Simulation summary

With r2SCAN+U, we obtain for MnFeF6 (P2_1/c, No. 14) (remark: the magnetic order is undecided) a total magnetic moment per formula unit of 4.0 μB.